{"formula": "Li4Sr3Sb4", "sg": "Immm", "xc": "r²SCAN+rVV10", "elastic shear modulus [GPa]": 29.7, "elastic modulus [GPa]": 70.6, "Poisson ratio": 0.19, "mass density [g cm⁻³]": 4.55, "bulk modulus (K) [GPa]": 37.2, "universal anisotropy index A^U": 0.35, "lab value": "density 4.52 g/cm³ (single crystal, measured density)"}
{"formula": "Ta2Nb3Ru", "sg": "Cmmm", "xc": "r²SCAN", "elastic shear modulus [GPa]": 79.4, "elastic modulus [GPa]": 212, "Poisson ratio": 0.33, "mass density [g cm⁻³]": 12, "bulk modulus (K) [GPa]": 210, "universal anisotropy index A^U": 0.06}
{"formula": "CaMgPd₂Ge₂", "sg": "P3̄m1", "xc": "r²SCAN", "elastic shear modulus [GPa]": 35.9, "elastic modulus [GPa]": 93.6, "Poisson ratio": 0.30, "mass density [g cm⁻³]": 6.18, "bulk modulus (K) [GPa]": 75.8, "universal anisotropy index A^U": 1.5}
{"formula": "Mn5Se8", "sg": "P-3m1", "xc": "r²SCAN", "elastic shear modulus [GPa]": 23.8, "elastic modulus [GPa]": 59.1, "Poisson ratio": 0.24, "mass density [g cm⁻³]": 5.34, "bulk modulus (K) [GPa]": 35.7, "universal anisotropy index A^U": 0.64}
{"formula": "Co4GaSe8", "sg": "F-43m", "xc": "r²SCAN", "elastic shear modulus [GPa]": 18.1, "elastic modulus [GPa]": 50.1, "Poisson ratio": 0.38, "mass density [g cm⁻³]": 6.13, "bulk modulus (K) [GPa]": 71.1, "universal anisotropy index A^U": 0.14}
{"formula": "CaAl₆(SO₄)₄(OH)₁₂", "sg": "R3̄m", "xc": "r²SCAN+rVV10", "elastic shear modulus [GPa]": 54.3, "elastic modulus [GPa]": 130, "Poisson ratio": 0.20, "mass density [g cm⁻³]": 2.85, "bulk modulus (K) [GPa]": 64.3, "universal anisotropy index A^U": 0.84}
{"formula": "TaCrPt6", "sg": "P4/mmm", "xc": "r²SCAN", "elastic shear modulus [GPa]": 105, "elastic modulus [GPa]": 277, "Poisson ratio": 0.32, "mass density [g cm⁻³]": 19, "bulk modulus (K) [GPa]": 252, "universal anisotropy index A^U": 0.43}
{"formula": "Hf₂AlSi", "sg": "Amm2", "xc": "r²SCAN", "elastic shear modulus [GPa]": 80, "elastic modulus [GPa]": 202}
{"formula": "Mn₄Co₈Ge₃P", "sg": "Pm3̄m", "xc": "r²SCAN", "elastic shear modulus [GPa]": 89, "elastic modulus [GPa]": 230}
{"formula": "MnNiPdPt", "sg": "Pmmm", "xc": "r²SCAN", "elastic shear modulus [GPa]": 82.7, "elastic modulus [GPa]": 216, "Poisson ratio": 0.30, "mass density [g cm⁻³]": 12.5, "bulk modulus (K) [GPa]": 183, "universal anisotropy index A^U": 1.0}
{"formula": "ScMnCu₄In₂", "sg": "P4/mmm", "xc": "r²SCAN", "elastic shear modulus [GPa]": 47.9, "elastic modulus [GPa]": 125, "Poisson ratio": 0.31, "mass density [g cm⁻³]": 7.83, "bulk modulus (K) [GPa]": 108, "universal anisotropy index A^U": 2.4}
{"formula": "Y₆AlSi₂", "sg": "Immm", "xc": "r²SCAN", "elastic shear modulus [GPa]": 39.6, "elastic modulus [GPa]": 98.0, "Poisson ratio": 0.24, "mass density [g cm⁻³]": 4.36, "bulk modulus (K) [GPa]": 62.0}
{"formula": "SrPrCuSe₃", "sg": "Pnma", "xc": "r²SCAN+rVV10", "elastic shear modulus [GPa]": 28, "elastic modulus [GPa]": 71}
{"formula": "Sc₆ZrS₈", "sg": "Fm3̄m", "xc": "r²SCAN", "elastic shear modulus [GPa]": 59.0, "elastic modulus [GPa]": 147, "Poisson ratio": 0.24, "mass density [g cm⁻³]": 3.67, "bulk modulus (K) [GPa]": 95.3, "universal anisotropy index A^U": 0.81}
{"formula": "Ti4WBi2", "sg": "I4/mcm", "xc": "r²SCAN", "elastic shear modulus [GPa]": 47, "elastic modulus [GPa]": 117}
{"formula": "ZnPSeS₂", "sg": "C2/m", "xc": "r²SCAN", "elastic shear modulus [GPa]": 13, "elastic modulus [GPa]": 34}